Formula, Symmetry, Functional, Work of adhesion Wad on Ag(111) (r2SCAN) [J m-2], Interfacial energy with Ag(111) (r2SCAN) [J m-2], r2SCAN wetting ratio with Ag(111)
TaNbO4, C2/m, r²SCAN, 0.21, 1.63, 0.12